First-principles data

Calculations on a neutral As vacancy (V(As)) in In4PAsSb2 [I-42m, #121] (32-atom cell, from the pure elements) with r2SCAN (remark: doubtful) yield a formation enthalpy of 2.52 eV.
With r²SCAN+rVV10, we obtain for ordered Ga1.5Al0.5Br3 [Cmc21, #36] an energy above the convex hull of 90 meV per atom, a cohesive energy of 2.96 eV/atom and a crystal density of 3.72 g/cm^3.